Sr12Ga6Al (space group Im-3) / r2SCAN / hull distance: 89 meV per atom / cohesive energy per atom: 2.48 eV atom⁻¹ / density of states at the Fermi energy: 0.96 per eV per atom / band-structure Sommerfeld coefficient γ_band: 42.9 mJ/(mol K²) / density: 3.54 g/cc
cubic perovskite SrMnO3 / r²SCAN+U / C_v(50 K): 12.5 J/(mol K) / C_v(100 K): 41.5 J/(mol K) / C_v(200 K): 81.0 J/(mol K) / C_v(298 K): 99.5 J/(mol K) / C_v(600 K): 117.0 J/(mol K) / C_v(1000 K): 122.0 J/(mol K)
MnNi2Al4 (space group R-3m) / PBEsol+DMFT / electronic specific-heat coefficient γ: 59.227 mJ/(mol K²)
CoCu8(001) (space group I4/mmm), 3.6 Å film / PBEsol+DMFT / electronic specific-heat coefficient γ: 14.715 mJ/(mol K²)
amorphous As16Se84 / r²SCAN+rVV10 (remark: a learned potential made the glass) / vibrational entropy at 300 K: 5.29 k_B per atom / zero-point vibrational energy: 24.7 meV per atom
SrPd2Cu3 (space group P6/mmm) / r2SCAN / hull distance: 28 meV per atom / cohesive energy per atom: 3.92 eV atom⁻¹ / density of states at the Fermi energy: 0.30 per eV per atom / band-structure Sommerfeld coefficient γ_band: 4.20 mJ/(mol K²) / density: 8.11 g/cc
CaMgSn (space group Pnma) / PBEsol / frequency of the lowest Γ-point optical mode (negative values denote imaginary frequencies): 61.49 cm⁻¹ / α_V/3 (300 K): 15.98 ppm/°C / Grüneisen γ(300 K): 1.382 / isobaric heat capacity C_p at T = 300 K: 73.05 J/(mol K) / third-law entropy at 298.15 K: 108.03 J/(mol K)
KCr5Te6Se2 (space group C2/m) / r²SCAN+rVV10 / hull distance: 30 meV per atom / cohesive energy per atom: 3.50 eV atom⁻¹ / density of states at the Fermi energy: 0.22 per eV per atom / band-structure Sommerfeld coefficient γ_band: 7.1 mJ/(mol K²) / density: 5.67 g/cc / DFT+SOC formation energy: -0.634 eV atom⁻¹